Simulation summary

Cd8Se5Te3 (P3m1) by r2SCAN => lowest optical phonon at the zone centre (negative if imaginary) 15.31 cm⁻¹, mean lattice thermal conductivity at 300 K 3.402 W/(m K), lattice thermal conductivity across the c axis at 300 K 3.641 W/(m K), lattice thermal conductivity along the c axis at 300 K 2.924 W/(m K), mean lattice thermal conductivity at 300 K with a single isotope of each element 3.442 W/(m K)